Computed values

ScInIrO6 (P-31c, No. 163) | r2SCAN meta-GGA | volume: 11.9 Å³ per atom